Calculated properties

tetragonal Ni2CoSi in P4/mmm / r2SCAN / elastic constant (C11) 338 GPa / elastic constant (C12) 195 GPa / elastic constant (C13) 155 GPa / elastic constant (C33) 398 GPa / elastic constant (C44) 151 GPa / elastic constant (C66) 180 GPa
orthorhombic Y2IrPdSi4 in Amm2 / r2SCAN / elastic constant (C11) 197 GPa / elastic constant (C12) 79.1 GPa / elastic constant (C13) 125 GPa / elastic constant (C22) 182 GPa / elastic constant (C23) 105 GPa / elastic constant (C33) 216 GPa